| formula | space group | functional | remark | result |
|---|---|---|---|---|
| Ta2Ru8Al7Ge | Amm2 | revTPSS | - | magnetic moment per formula unit 0.00 μB |
| CrGaS3 | Cmc21 | optPBE-vdW | another spin order may be lower | total spin moment 3.0 μB per formula unit |
| MgVO2 | P21/c | r2SCAN | - | magnetic moment 0.00 μB per formula unit |
| NiPt3 | R-3m | r2SCAN | doubtful | net magnetic moment 1.54 μB per formula unit |
| Cu4CdZnGe2S8 | P-42m | r2SCAN | - | net moment m per formula unit 0.00 μB |
| Mg5Ti3O8 | P-6m2 | r2SCAN | - | net moment per formula unit 0.00 μB |
| Pb2IClF2 | P4mm | r2SCANh | - | magnetic moment 0.00 μB per formula unit |
| CoRuAs | F-43m | WC | doubtful | net magnetic moment 0.00 μB/formula unit |
| TiAgAuGa | P4/nmm | TM | another spin order may be lower | net moment m per formula unit 0.97 μB |
| Rb6Cd8O11 | P21/c | r2SCAN | - | total magnetic moment per formula unit 0.00 μB |
| SrAg4Sb2 | R-3m | r2SCAN | - | net magnetic moment 0.00 μB per formula unit |
| In2SnSe3 | P-3m1 | r2SCAN | - | net moment m per formula unit 0.00 μB |
| Mo3HSI3 | C2/m | r2SCAN | - | total spin moment per formula unit 0.00 μB |
| ZrNb2O5 | P21/c | r2SCAN | - | magnetic moment 0.00 μB per formula unit |
| RbK2LiGe3Si | Pmn21 | r2SCAN | - | M_tot 0.00 μB per formula unit |
| Sr4MnO6 | R-3c | r2SCAN+U | - | magnetic moment per formula unit 0.00 μB |
| K4CrBr6 | C2/c | r2SCAN+U+rVV10 | - | net moment m per formula unit 4.00 μB |
| ScNi2Ga | P63/mmc | PBE | - | magnetic moment 0.00 μB per formula unit |
| B2 FeCo | Pm-3m | PBE | - | magnetic moment 4.55 μB per formula unit |
| NbI4 | Cc | r2SCAN | - | magnetic moment per formula unit 0.00 μB |
| NiAl35As36 | P-3m1 | r2SCAN | - | magnetic moment per formula unit 0.00 μB |
| Hg4CdSe4S | Imm2 | r2SCAN | - | magnetic moment 0.00 μB/formula unit |
| Ra2AmOsO6 | Fm-3m | r2SCAN | - | total magnetic moment 3.0 μB/formula unit |
| LiIBr2 | P42/m | r2SCAN+D4 | - | magnetic moment per formula unit 0.00 μB |
| calcite-type MnCO3 | - | r2SCAN+U | - | magnetic moment per formula unit 0.00 μB |
| MnMoN2 | P-6m2 | PBEsol | - | magnetic moment 0.00 μB/formula unit |
| CaMgZrO4 | Pmc21 | r2SCAN | - | magnetic moment 0.00 μB per formula unit |
| Rh2GeSi | P21/m | r2SCAN | - | magnetic moment 0.00 μB/formula unit |
| PbFeO(BO3) | Pnma | revPBE+D3 | D3 may have made this false; in its own antiferromagnetic order | M_tot 0.00 μB per formula unit |
| Fe2Ni9Ge | P4/mmm | LDA | another spin order may be lower | net magnetic moment 9.91 μB per formula unit |
| CoSi | Pnma | r2SCAN+rVV10 | - | magnetic moment 0.45 μB per formula unit |
| TlCuI2 | I-4m2 | HSE06+D3 | - | total magnetic moment 0.00 μB per formula unit |